{"formula": "Ca2CoMnN2", "sg": "P42/mnm", "xc": "r2SCAN meta-GGA", "volume of the conventional unit cell [Å³]": 184.6, "number of formula units Z": 2, "volume per atom [Å³]": 15.38}
{"formula": "YBiUO6", "sg": "P3m1", "xc": "r2SCAN+rVV10", "volume of the conventional unit cell (9 atoms) [Å³]": 119.7}
{"formula": "B2NP", "sg": "P-6m2", "xc": "r2SCAN+rVV10", "volume of the conventional unit cell (4 atoms) [Å³]": 49.52, "volume per atom [Å³]": 12.38}
{"formula": "Ra4PbS5", "sg": "I4", "xc": "r2SCAN+rVV10", "volume of the conventional unit cell [Å³]": 680.8, "number of atoms in the cell": 20, "volume per atom [Å³]": 34.04}
{"formula": "CaCeAs2", "sg": "R-3m", "xc": "r2SCAN+rVV10", "volume of the conventional unit cell (hexagonal axes) [Å³]": 315.1, "number of atoms in the cell": 12}
{"formula": "Ta7W", "sg": "R-3m", "xc": "r2SCAN meta-GGA", "volume of the conventional unit cell (hexagonal axes, Z = 3) [Å³]": 426.7}
{"formula": "Rh5Ge3", "sg": "Cmmm", "xc": "HSE06 hybrid DFT", "volume of the conventional unit cell (Z = 2) [Å³]": 220.1}
{"formula": "ZnSnO2", "sg": "Imma", "xc": "PBE+D3(BJ)", "volume of the conventional unit cell [Å³]": 269.4, "number of atoms in the cell": 16}
{"formula": "Li8IrO6", "sg": "R-3", "xc": "r2SCAN meta-GGA", "volume of the conventional unit cell (hexagonal axes, 45 atoms) [Å³]": 374.9}
{"formula": "Sr5CaO6", "sg": "C2/m", "xc": "r2SCAN meta-GGA", "volume of the conventional unit cell (Z = 2) [Å³]": 398.4, "volume per atom [Å³]": 16.60}
{"formula": "delta-AuSn", "sg": "P63/mmc", "xc": "r2SCAN meta-GGA", "volume of the conventional unit cell (4 atoms) [Å³]": 91.63, "volume per atom [Å³]": 22.91}
{"formula": "HfSnS4", "sg": "P2/m", "xc": "PBE+D3(BJ)", "volume of the conventional unit cell [Å³]": 133.4, "number of formula units Z": 1}
{"formula": "Bi12SiO20", "sg": "I-4", "xc": "HSE06 hybrid DFT", "volume of the conventional unit cell (66 atoms) [Å³]": 1080}
{"formula": "Sc2CuSi3", "sg": "Fmmm", "xc": "r2SCAN meta-GGA", "volume of the conventional unit cell (48 atoms) [Å³]": 788.6}
{"formula": "A15 Cr3Ru", "xc": "MACE-MPA-0 (machine-learned potential)", "volume of the conventional unit cell [Å³]": 97.71, "number of atoms in the cell": 8}
{"formula": "Cs2Ag2HfSe4", "sg": "C222", "xc": "r2SCAN meta-GGA", "volume of the conventional unit cell [Å³]": 579.5, "number of formula units Z": 2}
{"formula": "GaInN2", "sg": "P3m1", "xc": "PBE+D3(BJ)", "volume of the conventional unit cell [Å³]": 54.43, "number of atoms in the cell": 4}
{"formula": "TiMoCo3Al3", "sg": "P-4m2", "xc": "r2SCAN meta-GGA", "volume of the conventional unit cell (8 atoms) [Å³]": 102.9}
{"formula": "ordered Mg0.5Zn0.5S", "sg": "Pna21", "xc": "r2SCAN meta-GGA", "volume of the conventional unit cell [Å³]": 337.9, "number of atoms in the cell": 16}
{"formula": "Ta4FePt", "sg": "P4/mcc", "xc": "r2SCAN meta-GGA", "volume of the conventional unit cell (12 atoms) [Å³]": 198.2}
{"formula": "Ti2NbAl5", "sg": "I4/mmm", "xc": "optB88-vdW", "volume of the conventional unit cell [Å³]": 260.7, "number of atoms in the cell": 16}
{"formula": "Mg8TiCd8Sn15P32", "sg": "P-4", "xc": "HSEsol", "volume of the conventional unit cell (Z = 1) [Å³]": 1566}
{"formula": "ZrTaNb", "sg": "I4mm", "xc": "HSE06 hybrid DFT", "volume of the conventional unit cell [Å³]": 118.6, "number of atoms in the cell": 6}
{"formula": "MgBe2Cl6", "sg": "C2/c", "xc": "r2SCAN+rVV10", "volume of the conventional unit cell (Z = 4) [Å³]": 726.1}
{"formula": "In4AlN3P2", "sg": "R3m", "xc": "revPBE", "volume of the conventional unit cell (hexagonal axes, 30 atoms) [Å³]": 577.1, "volume per atom [Å³]": 19.24}
{"formula": "IrB2", "sg": "Pmmn", "xc": "r2SCAN meta-GGA", "volume of the conventional unit cell (6 atoms) [Å³]": 57.14, "volume per atom [Å³]": 9.523}
{"formula": "Ba2NbF8", "sg": "Cm", "xc": "r2SCAN meta-GGA", "volume of the conventional unit cell [Å³]": 339.5, "number of atoms in the cell": 22, "volume per atom [Å³]": 15.43}
{"formula": "KSrCrO3", "sg": "Cmce", "xc": "PBE+U", "volume of the conventional unit cell (48 atoms) [Å³]": 806.9}
{"formula": "BiSBr", "sg": "P21/m", "xc": "rVV10", "volume of the conventional unit cell (Z = 2) [Å³]": 188.4, "volume per atom [Å³]": 31.40}
{"formula": "CdHg2Zn2Se5", "sg": "Imm2", "xc": "Stillinger-Weber (force field)", "volume of the conventional unit cell [Å³]": 515.6, "number of formula units Z": 2}
{"formula": "PdCu2Au2Zn2", "sg": "C2/m", "xc": "r2SCAN meta-GGA", "volume of the conventional unit cell [Å³]": 201.5, "number of formula units Z": 2}
{"formula": "Ba2AuSi3", "sg": "Fddd", "xc": "r2SCAN meta-GGA", "volume of the conventional unit cell [Å³]": 2516, "number of atoms in the cell": 96, "volume per atom [Å³]": 26.21}